Calculated properties

HISS gives Ru6ZnSi (P4/mmm) (on the lattice of Fe6ZnSi) a lowest optical phonon at the zone centre (negative if imaginary) of -69.38 cm⁻¹.
r²SCAN gives CaPtPdGe2 (No. 119) a volume of 18.8 Å³ per atom.
r²SCAN predicts that ZrO2 (No. 62) has an electron Frohlich coupling of 2.14, an electron polaron binding of 178 meV, an electron polaron mass of 1.7 m_e, a hole Frohlich coupling of 2.85, a hole polaron binding of 243 meV and a hole polaron mass of 4.0 m_e.
r²SCAN gives Bi2MgSnO6 (No. 146) (remark: signs depend on the cell's orientation) a piezoelectric stress coefficient (e11) of -0.02 C/m², a piezoelectric stress coefficient (e14) of 0.25 C/m², a piezoelectric stress coefficient (e15) of 2.59 C/m², a piezoelectric stress coefficient (e22) of 1.71 C/m², a piezoelectric stress coefficient (e31) of 2.49 C/m² and a piezoelectric stress coefficient (e33) of 2.50 C/m².
r2SCAN+rVV10 with HSE06 band edges gives cubic ScAl3(100) on an orthorhombic PbZrO3(001) substrate (remark: this method failed a lab check: a barrier's change between two metals on one substrate) an electron barrier of 0.747 eV and a hole barrier of 2.79 eV.
r²SCAN predicts that V2Fe3Ge2 (No. 160) (at a temperature of 300 K) has a frequency below which heat is carried (50%) of 102 cm-1 and a frequency below which heat is carried (90%) of 245 cm-1.
HSE06 with spin–orbit coupling predicts that p-type conduction in ZrTi2O6 (No. 8) has a highest power factor over relaxation time (300 K) of 26 ×10¹⁰ W/(m K² s), a highest power factor over relaxation time (600 K) of 33 ×10¹⁰ W/(m K² s) and a highest power factor over relaxation time (900 K) of 35 ×10¹⁰ W/(m K² s).
HSE06, as a correction to r2SCAN+U+rVV10 predicts that the YCrO3 (121) surface (No. 62) has a surface ionisation energy by HSE06 of 6.66 eV and a surface electron affinity by HSE06 at the most stable face of 2.23 eV.